First-principles data

Formula  Space group  Case  Method  hot-electron lifetime at 2 eV (G0W0) [fs]  Inelastic mean free path (IMFP) of 2 eV electrons from G₀W₀ [nm]  τh at 2 eV (G₀W₀) [fs]  Inelastic mean free path (IMFP) of 2 eV holes from G₀W₀ [nm]  Inelastic mean free path (IMFP) of 5 eV electrons from G₀W₀ [nm]
Cd-Bi compound Cd₅Bi₂  R3̄m, no. 166  start: r²SCAN  G0W0 from r²SCAN  10.1  9.6  7.2  7.5  2.6